Simulation summary

## Fr2KH3 [Immm]
HSE results
theoretical Eg^dir: 3.14 eV
theoretical E_gap with SO coupling: 3.05 eV
theoretical direct band gap with SOC: 3.10 eV

## C14 YMg₂ [P6₃/mmc, hexagonal]
r²SCAN results
mass per unit volume: 2.93 g/cm³
E_hull (compound itself excluded from the hull): -7 meV/atom
cohesive energy (E_coh): 2.63 eV atom⁻¹
density of states at the Fermi level: 0.90 per eV per atom

## Ir5Pt [P4/mmm]
SevenNet-l3i5 (machine-learned potential) results
minimum optical phonon frequency ω_min at the Γ point (imaginary modes negative): 55.34 cm⁻¹

## rhombohedral perovskite lanthanum aluminum oxide, O vacancy defect, at the chemical potential limit most favorable to the defect
r2SCAN with HSE06 band edges results
remark: further charges may be stable
E_form at the VBM (q = +2): -6.36 eV
E_form at the VBM (q = +1): -2.85 eV
E_form at the VBM (q = 0): 1.10 eV

## V₂WFe [Fm3̄m, cubic]
BLYP results
remark: without LO-TO splitting
maximum zone-center phonon frequency (no LO-TO splitting): 241 cm⁻¹

## Ba3In2O5Se [P4/mmm]
r²SCAN results
strongest infrared line wavenumber: 241 cm⁻¹
intensity of the strongest infrared line: 2013 km/mol
total infrared absorption intensity: 7152 km/mol
maximum polar LO phonon wavenumber: 721 cm⁻¹

## InGaP₂ [P3m1, trigonal], uniaxial strain ∥ [11̄00]: -0.75%
PET-OMAD-S (machine-learned potential) results
mean atomic volume: 22.7 Å^3/atom

## NiRhCuZn [F-43m]
r²SCAN results
rigidity modulus: 54.5 GPa
Young's modulus of elasticity: 149 GPa
Poisson's coefficient ν: 0.37
mass per unit volume: 9.85 g/cm³
bulk modulus under hydrostatic loading: 188 GPa
universal anisotropy index A^U: 6.2